First-principles data

crystal & space group & method & result \\
\hline
Ba7EuIr2O12 & R32 & r2SCAN meta-GGA & electron mass (in the ab plane) 49 m_e; electron mass (along c) 38 m_e \\
C12H14Br2I4N2Pb & P21/c & r2SCAN+rVV10 & electron mass (along b) 0.34 m_e; electron mass (along c) 0.35 m_e \\
Mg2CdZnS4 & I-42m & r2SCAN meta-GGA & electron mass (in the ab plane) 0.24 m_e; electron mass (along c) 0.26 m_e \\
RuAs4 & P-1 & r2SCAN meta-GGA & electron mass (at 18° from the normal to the bc plane) 0.34 m_e; electron mass (at 12° from [11−1]) 0.53 m_e; electron mass (at 19° from [1−1−1]) 0.76 m_e \\
RaMn(PO4)2 & C2/m & r2SCAN+U & electron mass (along b) 9.7 m_e; electron mass (at 3° from [10−1]) 12 m_e \\
Tl3TbBi2S6 & C2/m & r2SCAN+rVV10 & electron mass (at 7° from [10−1]) 0.19 m_e; electron mass (along b) 0.35 m_e; electron mass (at 13° from [101]) 0.37 m_e \\
K2Bi2SnS6 & C2/m & r2SCAN+rVV10 & electron mass (at 2° from a) 0.58 m_e; electron mass (along b) 0.62 m_e; electron mass (at 2° from the normal to the ab plane) 3.3 m_e \\
Rb2Mg2SeS2 & C2/m & r2SCAN+rVV10 & electron mass (along a) 0.29 m_e; electron mass (normal to the ab plane) 0.35 m_e; electron mass (along b) 0.36 m_e \\
Cs2(O2)F6 & P1 & r2SCAN meta-GGA & electron mass (along [01−1]) 2.8 m_e; electron mass (along a) 11 m_e; electron mass (at 3° from [011]) 42 m_e \\
Ba2Y(BO3)2Cl & P21/m & r2SCAN meta-GGA & electron mass (along c) 0.77 m_e; electron mass (normal to the bc plane) 1.2 m_e; electron mass (along b) 1.4 m_e \\
Cs3KBi2O5 & Cm & r2SCAN+rVV10 & electron mass (at 18° from the normal to the bc plane) 1.3 m_e; electron mass (along b) 2.2 m_e; electron mass (at 18° from c) 4.3 m_e \\
KLiHfCl6 & P-31c & r2SCAN+rVV10 & electron mass (in the ab plane) 18 m_e; electron mass (along c) 15 m_e \\
SrAuF6 & C2/m & r2SCAN meta-GGA & electron mass (at 3° from the normal to the bc plane) 1.3 m_e; electron mass (at 3° from c) 2.2 m_e; electron mass (along b) 4.8 m_e \\
RbP4N7 & Pnma & r2SCAN meta-GGA & electron mass (along c) 0.54 m_e; electron mass (along a) 1.0 m_e; electron mass (along b) 1.6 m_e \\
Na4BaCl6 & Cmcm & r2SCAN+rVV10 & electron mass (along a) 0.51 m_e; electron mass (along b) 0.98 m_e \\
AgCd2InSe4 & I-42m & r2SCAN+rVV10 & electron mass (in the ab plane) 0.092 m_e; electron mass (along c) 0.085 m_e \\
La2Te2S & Ibam & r2SCAN+rVV10 & electron mass (along b) 0.32 m_e; electron mass (along c) 0.36 m_e; electron mass (along a) 1.0 m_e \\
Pb3Bi2O8 & C2/m & r2SCAN meta-GGA & electron mass (along b) 0.51 m_e; electron mass (at 13° from [10−1]) 0.57 m_e; electron mass (at 26° from [101]) 1.3 m_e \\
K2PS5 & P-1 & r2SCAN+rVV10 & electron mass (at 4° from a) 0.98 m_e; electron mass (at 13° from [01−1]) 15 m_e; electron mass (at 11° from [011]) 18 m_e \\
La2NpO6 & C2/m & r2SCAN meta-GGA & electron mass (along a) 6.5 m_e; electron mass (along b) 9.4 m_e \\
CeCuBr6 & C2/m & r2SCAN+rVV10 & electron mass (along b) 5.2 m_e; electron mass (at 21° from [101]) 5.9 m_e; electron mass (at 20° from [10−1]) 44 m_e \\
Rb2ZrSi3O9 & P63/m & r2SCAN meta-GGA & electron mass (in the ab plane) 0.70 m_e; electron mass (along c) 0.57 m_e \\
NaMgTeI & P3m1 & r2SCAN+rVV10 & electron mass (in the ab plane) 0.21 m_e; electron mass (along c) 0.28 m_e \\
K4SnTe2Se2 & Pnma & r2SCAN+rVV10 & electron mass (along a) 0.51 m_e; electron mass (along c) 0.52 m_e; electron mass (along b) 0.52 m_e \\